DFT results

1. C13H15NO4Zn [P-1]: r2SCAN+rVV10 energy above hull 136 meV/atom, cohesive energy 4.85 eV/atom, density 1.74 g/cm³
2. Nb3W2Mo3 [Immm]: r2SCAN field gradient Vzz (W) -3.07 ×10²¹ V/m², field gradient's asymmetry (W) 0.16